Nb5Pd2 (space group I4/mmm); r²SCAN; lightness in the CIE L*a*b* color space 81; redness (a*) 0.00; CIE 1976 b* coordinate 2; CIELAB chroma C* 2
Ba3Ga2WO9 (space group P-3m1); r2SCAN+D3(BJ) (remark: doubtful); hole effective mass (harmonic mean over directions) 1.282 m₀
Y2AuZn (space group P4/mmm); GGA-PBEsol; density of states within about 0.2 eV of the Fermi energy 0.710 states/eV per atom; mean Fermi velocity ⟨vF⟩ 3.506 10⁵ m/s; Voigt–Reuss–Hill shear modulus 37.13 GPa; VRH-averaged elastic modulus E 96.38 GPa; second-order elastic constant C11 119.0 GPa; second-order elastic constant C12 65.18 GPa
LaNpN3 (space group Imma); HSE; theoretical band-gap energy 1.74 eV
Sr4IrO6 (space group R-3c); r2SCAN shifted to the HSE06 gap; n⊥c (λ = 589 nm) 1.21; refractive index for 589 nm light polarised parallel to the c-axis 1.78
KLuZnTe3 (space group Cmcm); r2SCAN+rVV10; r2SCAN-BTE phonon thermal conductivity at 300 K, maximised over all directions 2.36 W m-1 K-1
CsCdBrCl2 (space group P4/mmm); r2SCAN+rVV10; volume 30.0 Å³/atom
AgScTe2 (space group P63mc), temperature: 900, bands: hse06, carriers: electrons, doping: 19; derived from AMSET without the carriers' screening of phonons (r2SCAN's bands fitted to HSE06's, with spin-orbit coupling), and from the phonons' Boltzmann equation (r2SCAN); ZT_max (n-type, T = 900 K, κph scaled from 300 K) 2.78